crystal  symmetry  case  theory  Seebeck coefficient S at T = 900 K and doping concentration 1e+18 cm⁻³ [μV/K]  Seebeck coefficient S at T = 900 K and doping concentration 1e+19 cm⁻³ [μV/K]  Seebeck coefficient S at T = 900 K and doping concentration 1e+20 cm⁻³ [μV/K]  Seebeck coefficient S at T = 900 K and doping concentration 1e+21 cm⁻³ [μV/K]
BaYGe4N7  P63mc, No. 186  hole-type charge carriers  HSE06 + SOC  796  598  399  200
ZnBeTe2  P-4m2  holes  HSE06 + SOC  596  400  218  83